Calculated properties

Within r²SCAN+rVV10, CsTaN2 (I-42d) is found to have a magnetic moment per formula unit of 0.00 μB.
CoIn intermetallic (#221) was studied in DFT-LDA, where its total spin moment equals 0.17 μB/formula unit.
Within HSE06 hybrid DFT, HoAu₂In intermetallic (#225) (remark: another spin order may be lower) is found to have a magnetic moment of 3.33 μB per formula unit.
Within BEEF-vdW, VFeMo₆B₈ (vanadium iron molybdenum boride) (#8) (remark: another spin order may be lower) is found to have a net magnetic moment of 2.11 μB per formula unit.
CoRh₆Pd intermetallic (#123) was studied in HISS (remark: another spin order may be lower), where its net moment per formula unit equals 4.01 μB.
MnFe₃Ni₄ intermetallic (#139) was studied in DFT (PBE), where its magnetic moment equals 13.50 μB per formula unit.
TiSnSb (Fddd) was studied in DFT (PBE), where its net magnetic moment equals 0.00 μB per formula unit.
KIrF₆ (potassium iridium fluoride) (#166) was studied in r2SCAN meta-GGA (remark: another spin order may be lower), where its M_tot equals 2.0 μB per formula unit.
Mn3Pt4Ni4 (Immm) was studied in r2SCAN meta-GGA (remark: another spin order may be lower), where its total spin moment per formula unit equals 15.78 μB.
CoMo intermetallic (#221) was studied in PW91 (remark: another spin order may be lower), where its net moment equals 1.99 μB/formula unit.
La₂FeAlO₆ (lanthanum iron aluminum oxide) (#123) was studied in r2SCAN meta-GGA (remark: doubtful; another spin order may be lower), where its total spin moment equals 2.49 μB per formula unit.
Hf₂AsTe₂ (#166) was studied in r²SCAN+rVV10, where its magnetic moment equals 0.00 μB per formula unit.
Within r2SCAN meta-GGA, V₂O₅ (vanadium oxide) (#35) is found to have a total magnetic moment of 0.00 μB per formula unit.
Ge₅Se₄S (#63) was studied in HSE06+D3, where its magnetic moment equals 0.00 μB per formula unit.
Within HSE06 hybrid DFT, Ru₄Co₄Si₃Ge (#6) (remark: another spin order may be lower) is found to have a net moment per formula unit of 6.73 μB.
Cs₂Rb₂Al₃F₁₃ (cesium rubidium aluminum fluoride) (#123) was studied in r2SCAN meta-GGA, where its net magnetic moment equals 0.00 μB/formula unit.
Cs₂Cu₂Si₈O₁₉ (#11) was studied in r2SCAN meta-GGA, where its M_tot per f.u. equals 0.00 Bohr magnetons.
Within r2SCAN meta-GGA, Li₄TaO₄ (lithium tantalum oxide) (#87) is found to have a magnetic moment per formula unit of 0.00 μB.
Cs₄NaAgBi₂ intermetallic (#12) was studied in r2SCAN meta-GGA, where its net moment per formula unit equals 0.00 μB.
Within r²SCAN+U+rVV10, Na₂AgMnBr₅ (sodium silver manganese bromide) (#36) is found to have a net magnetic moment of 0.00 μB/formula unit.
Within WC, CeAu₂Ga₂ intermetallic (#139) (remark: another spin order may be lower) is found to have a total spin moment of 0.82 μB/formula unit.
WMoO₆ (tungsten molybdenum oxide) (#129) was studied in r²SCAN+U, where its net magnetic moment equals 0.00 μB per formula unit.
Within r²SCAN0, CsCl-type TiFe is found to have a magnetic moment of 0.5 μB per formula unit.
Within r2SCAN meta-GGA, Ca3Ag3SiP2 (P-62m) is found to have a total spin moment per formula unit of 0.00 μB.
Within r2SCAN meta-GGA, FeCo₂Pt₆ intermetallic (#12) is found to have a magnetic moment of 9.45 μB/formula unit.
AlAsS₃ (#36) was studied in rev-vdW-DF2, where its net magnetic moment equals 0.00 μB per formula unit.
Within DFT (PBE), Ti₂AlN MAX phase is found to have a net magnetic moment of 0.00 μB/formula unit.
PbOF (#15) was studied in optB86b-vdW, where its M_tot per f.u. equals 0.00 Bohr magnetons.
Within r²SCAN+rVV10, SrPdPtAs₂ (strontium palladium platinum arsenide) (#119) is found to have a magnetic moment of 0.00 μB per formula unit.
Within r²SCAN+rVV10, Ce4B4I5 (C2/m) is found to have a magnetic moment per formula unit of 0.00 μB.
Within r2SCAN meta-GGA, CsTi₂F₉ (cesium titanium fluoride) (#123) is found to have a net moment of 0.00 μB/formula unit.
Y₄As₃ (yttrium arsenide) (#220) was studied in revTPSS, where its magnetic moment per formula unit equals 0.00 μB.